Calculations on double perovskite Ba2YSbO6 [Fm-3m] with DFT (LDA) yield a unit cell volume of 573.6 Å³ and a number of atoms in the cell of 40.